DFT results

Crystal & Space group & System & Method & Remark & Result \\
\hline
GaPS2Se2 & C2 & - & PBEsol & - & lowest optical phonon at the zone centre (negative if imaginary) 53.68 cm⁻¹; mean electronic relative permittivity 6.878; long-wavelength refractive index (mean over directions) 2.623 \\
TaGeAs & I4mm & - & r²SCAN & - & lowest optical phonon at the zone centre (negative if imaginary) 158.7 cm⁻¹ \\
Ta3Nb4 & I4/mmm & - & r²SCAN & - & lowest optical phonon at the zone centre (negative if imaginary) 37.10 cm⁻¹ \\
NaLiCdO2 & C2/m & biaxially strained by +2.25% in the (001) plane & MACE-MPA-0 (machine-learned potential) & - & lowest optical phonon at the zone centre (negative if imaginary) 54.22 cm⁻¹ \\
Ti2W3S4Se6 & P3m1 & - & r2SCAN+rVV10 & - & lowest optical phonon at the zone centre (negative if imaginary) 13.48 cm⁻¹ \\
ordered Mg0.5Cd0.5Te & P-4m2 & - & r²SCAN & - & lowest optical phonon at the zone centre (negative if imaginary) 34.52 cm⁻¹; mean electronic relative permittivity 6.057; long-wavelength refractive index (mean over directions) 2.461 \\
Zr3SSe5 & P3m1 & biaxially strained by +2% in the (0001) plane & r2SCAN+D3(BJ) & - & lowest optical phonon at the zone centre (negative if imaginary) 20.74 cm⁻¹ \\
MoPd4 & R-3m & biaxially strained by -0.75% in the (0001) plane & PBEsol & - & lowest optical phonon at the zone centre (negative if imaginary) 57.11 cm⁻¹ \\
TiIn4N5 & I-4m2 & - & HSE06 & doubtful: a missing or small moment may come from starting with too little spin, or none & lowest optical phonon at the zone centre (negative if imaginary) 74.55 cm⁻¹ \\
Ni5AlAs & P4/mmm & - & SevenNet-l3i5 (machine-learned potential) & - & lowest optical phonon at the zone centre (negative if imaginary) 130.4 cm⁻¹ \\
Mg6PtAg & I4/mmm & - & PET-OMat-S (machine-learned potential) & - & lowest optical phonon at the zone centre (negative if imaginary) 46.79 cm⁻¹ \\
YPt2Al3 & P6/mmm & - & r²SCAN & - & lowest optical phonon at the zone centre (negative if imaginary) 100.2 cm⁻¹; resistivity from phonons at 300 K (in the basal plane) 32.00 μΩ cm; resistivity from phonons at 300 K (along c) 15.07 μΩ cm; electron-phonon coupling constant λ 0.758; electrons' mean free path at 300 K 8.027 nm \\
carbon dioxide-III & - & - & HSE06+D3 & - & lowest optical phonon at the zone centre (negative if imaginary) 59.15 cm⁻¹ \\
BaPbS2 & Pm & - & r²SCAN & - & lowest optical phonon at the zone centre (negative if imaginary) 51.09 cm⁻¹ \\
chalcopyrite zinc silicon nitride & - & - & SevenNet-0 (machine-learned potential) & - & lowest optical phonon at the zone centre (negative if imaginary) 172.0 cm⁻¹ \\
ZnInAsSe & R3m & - & optB88-vdW & - & lowest optical phonon at the zone centre (negative if imaginary) 56.11 cm⁻¹ \\
ordered Hg0.2Zn0.8Se0.2Te0.8 & Cm & biaxially strained by +1.5% in the (001) plane & PBEsol & - & lowest optical phonon at the zone centre (negative if imaginary) 27.73 cm⁻¹ \\
IrPtAl2 & Pmmm & - & PBEsol & - & lowest optical phonon at the zone centre (negative if imaginary) 82.55 cm⁻¹ \\
SrCaLi2P2 & P-3m1 & - & PBEsol & - & lowest optical phonon at the zone centre (negative if imaginary) 109.5 cm⁻¹; mean electronic relative permittivity 8.566; long-wavelength refractive index (mean over directions) 2.927 \\
K2MgH3F & Immm & +2% biaxial strain in the (001) plane, other dimensions held & PBEsol & - & lowest optical phonon at the zone centre (negative if imaginary) 102.5 cm⁻¹; mean electronic relative permittivity 2.838; long-wavelength refractive index (mean over directions) 1.685 \\
CaCuTeF & P4/nmm & - & HSE06 & - & lowest optical phonon at the zone centre (negative if imaginary) 52.95 cm⁻¹ \\
TiPtZnIn & F-43m & at the lattice parameters of TiNiZnIn & MACE-MPA-0 (machine-learned potential) & - & lowest optical phonon at the zone centre (negative if imaginary) 123.2 cm⁻¹ \\
PdSnTe4 & C2/m & - & rVV10 & - & lowest optical phonon at the zone centre (negative if imaginary) 46.97 cm⁻¹ \\
W6Ni7 & R-3m & - & PET-OMat-S (machine-learned potential) & - & lowest optical phonon at the zone centre (negative if imaginary) 81.21 cm⁻¹ \\